## Br1 Cl1 Eu2 F2 (P4mm)
r2SCAN meta-GGA results
rms atomic displacement of europium per Cartesian direction at 298 K: 0.098 Å
rms atomic displacement of bromine per Cartesian direction at 298 K: 0.107 Å
rms atomic displacement of chlorine per Cartesian direction at 298 K: 0.119 Å
rms atomic displacement of fluorine per Cartesian direction at 298 K: 0.107 Å